Simulation summary

Task: estimate the r²SCAN result for K2SnN6H12 [R-3, rhombohedral].
Answer: ΔH_f -0.36 eV/atom

Task: estimate the r2SCAN+U result for BiCuTeO6 [P42nm].
Answer: ⟨V_Bader⟩(Bi) 14.8 Å^3, ⟨V_Bader⟩(Cu) 9.3 Å^3, ⟨V_Bader⟩(Te) 8.9 Å^3 and ⟨V_Bader⟩(O) 13.0 Å^3

Task: estimate the r2SCAN+rVV10 shifted to the HSE06 gap result for Fr2AgInCl6 (francium silver indium chloride) [Fm-3m, cubic].
Answer: long-wavelength refractive index 1.87, high-frequency dielectric constant ε_∞ 3.49, 589 nm refractive index 1.92, direct absorption onset at α = 1 μm⁻¹ 3.14 eV, calculated energy difference ΔE (absorption onset minus band gap) 0.75 eV and direct absorption onset at α = 10 μm⁻¹ 4.23 eV

Q: What does r²SCAN give for Ti5FeSb2 (titanium iron antimonide) [I4/mcm, tetragonal]?
A: The plasma energy is 2.54 eV, the Fermi velocity v_F (rms) is 2.17 ×10⁵ m/s, the electrical resistivity times electron MFP is 18.7 ×10⁻¹⁶ Ω m², the smallest principal plasma frequency is 2.08 eV, the largest intraband plasma frequency is 3.26 eV and the ρλ product along the best axis is 11.9 ×10⁻¹⁶ Ω m².

Q: What does r2SCAN with HSE06 band edges give for Ca-site Li in VCa2O4Cl [Pbcm, orthorhombic] (Wyckoff position 4d (0.36, 0.53, 0.25)) (remark: further charges may be stable)?
A: The emission bandwidth at 300 K for electron capture by a center of charge 0 is 0.70 eV.

Q: What does HSE give for Cs2Pb2PoCO3F2 [P3m1, trigonal]?
A: The calculated E_g is 1.59 eV.

Task: estimate the HSE06 with spin–orbit coupling result for Bi3O3S [R-3, rhombohedral].
Answer: intrinsic Seebeck coefficient along the a axis at 300 K -19 μV/K, intrinsic Seebeck coefficient along the a axis at 600 K -28 μV/K, intrinsic Seebeck coefficient along the a axis at 900 K -28 μV/K, Seebeck coefficient along c at zero doping and T = 300 K 56 μV/K, Seebeck coefficient along c at zero doping and T = 600 K 72 μV/K and Seebeck coefficient along c at zero doping and T = 900 K 78 μV/K

Task: estimate the r²SCAN result for intermetallic Mg2AgGa [P4/mmm, tetragonal].
Answer: real part of the dielectric function at 633 nm -26 and imaginary permittivity ε″ at 633 nm 12

Task: estimate the r2SCAN+rVV10 result for ZnAg2GeTe4 [I-4, tetragonal].
Answer: main component V_zz of the EFG tensor at Zn -0.18 ×10²¹ V/m², EFG asymmetry (Zn) 0.00, Zn quadrupolar coupling magnitude 0.530 MHz, frequency of the uppermost Zn NQR line 0.159 MHz, main component V_zz of the EFG tensor at Ge 0.034 ×10²¹ V/m² and EFG asymmetry (Ge) 0.00

Q: What does a dielectric-dependent hybrid with spin–orbit coupling give for the interface of PbZrxTi1−xO3 (x = 0.25) with PbSnO3 on a (001) KTaO3 substrate?
A: The barrier height for holes going from the first layer to the second layer is 0.474 eV, the calculated band gap E_g of the first layer is 2.48 eV and the calculated band gap E_g of the second layer is 3.18 eV.

Q: What does GGA-PBEsol give for PdCuSe4 (palladium copper selenide) [P2/m, monoclinic]?
A: The volume is 19.1 Å³ per atom.

Q: What does r2SCAN with HSE06 band edges give for a Ga-on-Cd antisite defect in GaCdAsS [R3m, rhombohedral] (in the growth limit that most favours this defect)?
A: The E_f(q = +1, E_F = E_VBM) is -0.69 eV and the E_f(q = 0, E_F = E_VBM) is 0.69 eV.

Task: estimate the r²SCAN result for Ba2LaV3O11 (barium lanthanum vanadium oxide) [P21/c, monoclinic].
Answer: volume 15.8 Å³ per atom

Task: estimate the r²SCAN result for intermetallic TiRuPtZn [F-43m, cubic].
Answer: Bader partial charge averaged over Ti sites 1.56 e, Bader partial charge averaged over Ru sites -0.63 e, Bader partial charge averaged over Pt sites -1.34 e and Bader partial charge averaged over Zn sites 0.40 e

Q: What does r²SCAN give for LaY4S5 (lanthanum yttrium sulfide) [Immm, orthorhombic]?
A: The L* (CIELAB colour) is 85, the CIELAB a* (+ red, − green) is 1, the b* is 32 and the C* is 32.

Q: What does r²SCAN give for ZnBe3Te4 (zinc beryllium telluride) [P-43m, cubic]?
A: The ρ is 5.19 g/cm³, the E_compound − E_competing phases is 17 meV atom⁻¹ and the cohesive energy E_c is 3.22 eV/atom.